Calculated properties

Calculations on amorphous Ge36Sb16Te31Se17 with r2SCAN+rVV10 (remark: a learned potential made the glass; this method failed its lab check; its conductivities tend to be low) yield a Allen-Feldman thermal conductivity (100 K) of 0.155 W/(m K), a Allen-Feldman thermal conductivity (150 K) of 0.163 W/(m K), a Allen-Feldman thermal conductivity (200 K) of 0.166 W/(m K), a Allen-Feldman thermal conductivity (250 K) of 0.167 W/(m K), a Allen-Feldman thermal conductivity (400 K) of 0.168 W/(m K) and a Allen-Feldman thermal conductivity (500 K) of 0.169 W/(m K).
Calculations on Zn₅TiMg₄ in P4/mmm, tetragonal with r2SCAN meta-GGA yield a shear modulus of 31.6 GPa, a Young's modulus of 81.8 GPa, a Poisson ratio of 0.29, a density of 4.66 g/cm³, a hydrostatic bulk modulus of 66.1 GPa and a universal anisotropy index of 4.4.
With r2SCAN meta-GGA, we obtain for GdMoN3 in C2/c a net magnetic moment of 0.00 μB/atom.
Calculations on the (01-1) surface of AgBi4ReO10 in P-1 with r2SCAN meta-GGA yield a surface energy of 0.36 J/m2.
Calculations on amorphous (SnO₂)₀.₆₈₉(ZnO)₀.₂₁₉(Al₂O₃)₀.₀₉₃ with r2SCAN+rVV10 (remark: a learned potential made the glass) yield a mean Born charge (Al) of 2.89 e, a mean Born charge (O) of -2.03 e, a mean Born charge (Sn) of 4.04 e and a mean Born charge (Zn) of 2.22 e.
Calculations on amorphous Ga15As5Te69.6Se10.4 with HSE06 hybrid DFT (remark: a learned potential made the glass) yield a theoretical gap without tail states of 1.275 eV.
With PET-OMat, harmonic, on a structure that the potential relaxed and DFT didn't, we obtain for Cu₃GdO₃ in P2/c, monoclinic a lowest optical phonon at Γ (negative if imaginary) by a learned potential of 35 cm⁻¹, a highest phonon at Γ without the LO shift by a learned potential of 632 cm⁻¹, a lowest phonon among the waves that double the cell (negative if imaginary) by a learned potential of 19 cm⁻¹, a most imaginary phonon (negative, or 0 if there is none) by a learned potential of 0 cm⁻¹, a top of the phonon spectrum by a learned potential of 636 cm⁻¹ and a mean phonon frequency by a learned potential of 262 cm⁻¹.
With r2SCAN meta-GGA, we obtain for BaSrRhGe in R3m a volume of 35.2 Å³/atom.
With r2SCAN with hybrid band edges, we obtain for an a-Mg₀.₈Sc₀.₂O₀.₉₄N₀.₁ gate dielectric on InAs (remark: a learned potential made the glass; this method failed its lab check) an electron barrier of 2.784 eV and a hole barrier of 1.686 eV.
Calculations on PdSrSi₂ in Cmcm, orthorhombic with r2SCAN meta-GGA yield a states at the Fermi level of 0.41 per eV per atom.
With r2SCAN shifted to the HSE06 gap, we obtain for HgGaAlS4 in I-4 a refractive index at 589 nm (across c) of 2.52 and a refractive index at 589 nm (along c) of 2.47.
Calculations on In₃Tl₂Rh₅Nb₅Li₅ in C2, monoclinic with r2SCAN+rVV10 yield a net magnetic moment of 0.00 μB/atom.
Calculations on Bi₂YK₃S₆ in C2/m, monoclinic with r2SCAN+rVV10 shifted to the HSE06 gap yield a refractive index at 589 nm (perpendicular to the ab plane) of 2.54, a refractive index at 589 nm (along a) of 2.84 and a refractive index at 589 nm (along b) of 2.84.
Calculations on Al₀.₀₆₂₅Ga₀.₉₃₇₅Sb/AlP₀.₁₂₅Sb₀.₈₇₅, (001) orientation, at the in-plane lattice constant of Al₀.₀₆₂₅Ga₀.₉₃₇₅Sb with HSE06 + spin-orbit coupling yield an electron barrier from the first layer into the second of 0.284 eV, a hole barrier from the first layer into the second of 0.464 eV, a theoretical first layer's gap of 0.637 eV and a theoretical second layer's gap of 1.385 eV.
With AM05, we obtain for NbSn₂AlO₆ in Amm2, orthorhombic a mean electron effective mass of 0.84 m_e.
With r2SCAN+U, we obtain for Sn₂Ni₂BaO₇ in I4/mmm, tetragonal a shear modulus of 93.1 GPa, a Young's modulus of 235 GPa, a Poisson ratio of 0.26, a density of 6.86 g/cm³, a hydrostatic bulk modulus of 165 GPa and a universal anisotropy index of 0.06.
Calculations on the (001) VTiGe surface in P4/nmm, tetragonal (14.0 Å thick) with r2SCAN+rVV10 yield a net magnetic moment of 0.24 μB/atom.
Calculations on a S-site vacancy (V_S) in CdCu₂GeTe₂S₂ in C2, monoclinic (at the defect's most favorable μ limit) with r2SCAN with HSE06 band edges (remark: further charges may be stable) yield a formation energy with Fermi level in mid gap of 1.23 eV.
With r2SCAN meta-GGA, we obtain for PbCuDy in P6₃mc, hexagonal (remark: 4f levels left out) a theoretical band gap with spin-orbit coupling of 0.00 eV.
Calculations on SnGa₂CdAs₄ in I-42m, tetragonal with HISS yield a volume of 25.0 Å³/atom.
Calculations on ScAuO₂ in P6₃/mmc, hexagonal with r2SCAN meta-GGA yield a quadrupole coupling size (O) of 4.69 MHz and a highest NQR line (O) of 1.41 MHz.
Calculations on In₅KTe₈ in C2/m, monoclinic with r2SCAN+rVV10 yield a mean Bader basin volume (K) of 24.4 Å³, a mean Bader basin volume (In) of 21.5 Å³ and a mean Bader basin volume (Te) of 43.3 Å³.
Calculations on LaPSe in Pnma, orthorhombic with r2SCAN+rVV10 yield an elastic constant (C44) of 34.0 GPa, an elastic constant (C55) of 32.6 GPa and an elastic constant (C66) of 36.3 GPa.
Calculations on C on N's site in GaAl7N8 in Cm (site 2a at 0.81 0 1) with r2SCAN with HSE06 band edges yield a unpaired electrons (charge +2) of 3, a unpaired electrons (charge +1) of 2, a unpaired electrons (charge 0) of 1 and a unpaired electrons (charge -1) of 0.00.
Calculations on IrFe₂ in I4/mmm, tetragonal with r2SCAN meta-GGA yield a density of 12.97 g/cm³, an energy above competing phases of 10 meV/atom, a cohesive energy of 5.65 eV/atom and a states at Fermi level of 0.50 per eV per atom.
With r2SCAN+rVV10, we obtain for TaCuK₂Se₄ in Fddd, orthorhombic a quadrupole coupling size (Cu) of 7.10 MHz, a highest NQR line (Cu) of 3.70 MHz, a field gradient Vzz (Ta) of -9.20 ×10²¹ V/m², a field gradient's asymmetry (Ta) of 0.86, a quadrupole coupling size (Ta) of 706 MHz and a highest NQR line (Ta) of 139 MHz.
With r2SCAN+rVV10 with HSE06 band edges, we obtain for Nb₂O₅(001)/Ag₂O(110) a valence offset (film less substrate) of -1.89 eV and a conduction offset (film less substrate) of 1.19 eV.
With r2SCAN meta-GGA, we obtain for Zn₇Cu₂Pd₂ in Imm2, orthorhombic a plasma frequency of 6.88 eV, a rms Fermi velocity of 9.53 ×10⁵ m/s, a resistivity times mean free path of 10.4 ×10⁻¹⁶ Ω m², a lowest plasma frequency of 6.35 eV, a highest plasma frequency of 7.74 eV and a resistivity times mean free path along best axis of 8.60 ×10⁻¹⁶ Ω m².
Calculations on Al₂ScCa₂Se₆ in C2, monoclinic with PET-MAD-S 1.6 (machine-learned potential) yield a shear modulus (Hill average) of 34.80 GPa, a Young's modulus (Hill average) of 85.57 GPa, a highest zone-centre vibration of the computed cell of 325.2 cm⁻¹, an energy of mixing from Ca2Sc3Se6 and Ca2Al3Se6 in the C2/m structure of 7.339 meV/atom, a Poisson's ratio (Hill average) of 0.230 and a longitudinal speed of sound in a polycrystal of 4.884 km/s.
With HSE06 hybrid DFT, we obtain for KUSe4 in C2/m a theoretical least direct gap of 1.58 eV.
Calculations on the (10-1) Pr₄Na₂O₂Cl₉ surface in P2₁/m, monoclinic (top layer 2 Cl, then Cl, from the bulk band edges) with r2SCAN meta-GGA (remark: 4f levels left out) yield a surface electron affinity of 2.95 eV.
Calculations on Ir₃Te₄Se₂ in C2/m, monoclinic with r2SCAN meta-GGA yield a field gradient Vzz (Se) of 15.5 ×10²¹ V/m² and a field gradient's asymmetry (Se) of 0.90.